* TiPt8 (I4/mmm), (301) surface, ending in TiPt8 over TiPt8: DFT (r2SCAN) isotropic surface stress f (tensile positive) 4.3 N/m